DFT results

PET-OMAD-S (machine-learned potential) run on Hg3MgSe2Te2 (Cmm2) finished: volume of the conventional unit cell = 496.5 Å³, number of formula units Z = 2
DFT (PBEsol) run on In2CS (R-3m) finished: volume of the conventional unit cell (hexagonal axes) = 199.4 Å³, number of formula units Z = 3, volume per atom = 16.62 Å³
r2SCAN meta-GGA run on A-type Gd2O3 finished: volume of the conventional unit cell (5 atoms) = 70.98 Å³
DFT-LDA run on LaGeSi (P6_3/mmc) finished: volume of the conventional unit cell = 130.7 Å³, number of formula units Z = 2
SG4 run on RbFr2H3 (I4/mmm) finished: volume of the conventional unit cell = 367.7 Å³, number of formula units Z = 2
DFT (PBEsol) run on Ti6CSb2 (P-62m) finished: volume of the conventional unit cell (Z = 1) = 141.6 Å³
AM05 run on PdTl2F3Br (Amm2) finished: volume of the conventional unit cell = 319.9 Å³, number of atoms in the cell = 14
MACE-MPA-0 (machine-learned potential) run on Ti2SrN3 (Immm) finished: volume of the conventional unit cell = 154.1 Å³, number of atoms in the cell = 12
DFT-LDA run on hcp Fe finished: volume of the conventional unit cell = 19.06 Å³, number of atoms in the cell = 2
optB88-vdW run on NbTiP2 (P-3m1) finished: volume of the conventional unit cell = 64.52 Å³, number of formula units Z = 1
r2SCAN meta-GGA run on Li3AgLu4S8 (P-3m1) finished: volume of the conventional unit cell (Z = 1) = 319.1 Å³
r2SCAN+U+rVV10 run on FeZrBr6 (C2/c) finished: volume of the conventional unit cell (32 atoms) = 939.5 Å³
r2SCAN meta-GGA run on Zn5Rh6Mn (Cmmm) finished: volume of the conventional unit cell (Z = 2) = 321.1 Å³
DFT (PBEsol) run on Cu9Al (Pbcm) finished: volume of the conventional unit cell = 467.6 Å³, number of atoms in the cell = 40
DFT (PBEsol) run on TiIn2 (I4/mmm) finished: volume of the conventional unit cell (Z = 2) = 123.6 Å³
DFT (PBE) run on Co4N (Pm-3m) finished: volume of the conventional unit cell = 51.98 Å³, number of atoms in the cell = 5
DFT (PBEsol) run on ZnAgMn6N2 (P4/mmm) finished: volume of the conventional unit cell = 109.2 Å³, number of formula units Z = 1
GFN1-xTB (tight binding) run on In5P4As (R3m) finished: volume of the conventional unit cell (hexagonal axes, 30 atoms) = 806.0 Å³
r2SCAN meta-GGA run on Sr6In5Ga (Cmmm) finished: volume of the conventional unit cell = 784.3 Å³, number of atoms in the cell = 24
MACE-MPA-0 (machine-learned potential) run on BAl3As4 (Amm2) finished: volume of the conventional unit cell = 338.4 Å³, number of atoms in the cell = 16
HSE06 hybrid DFT run on CoMnTe (F-43m) finished: volume of the conventional unit cell (Z = 4) = 205.2 Å³
r2SCAN meta-GGA run on HfScP2 (R-3m) finished: volume of the conventional unit cell (hexagonal axes, Z = 3) = 218.8 Å³, volume per atom = 18.23 Å³
vdW-DF3-opt2 run on Ta2Se3S3 (P2_1/m) finished: volume of the conventional unit cell (16 atoms) = 320.5 Å³, volume per atom = 20.03 Å³
HSE06+D3 run on HgSb4Te7 (P-3m1) finished: volume of the conventional unit cell (Z = 1) = 355.6 Å³, volume per atom = 29.63 Å³